First-principles data

Compound, Space group, Functional, Result
TaVSe3, C2/m, r²SCAN+rVV10, absolute local spin moment on V including SOC 1.37 Bohr magnetons
CrSb3S8, "R-3m, rhombohedral", r²SCAN+rVV10, absolute local spin moment on Cr including SOC 2.46 Bohr magnetons; spin contribution to the total magnetic moment with SOC 1.82 μB per formula unit